Computed values

At the r2SCAN+U level, CaCoMnO5 in P-1, no. 2 shows a volumetric mass density of 4.27 g/cm³ and an energy relative to competing phases of 22 meV/atom. According to DFT (r2SCAN), Na2Nb4O11 in C2 has a volumetric mass density of 4.53 g/cm³ and a cohesive energy of the solid of 6.26 eV/atom. Measurements on Na2Nb4O11 (C2/c) find a density of 4.82 g/cm³ (X-ray density).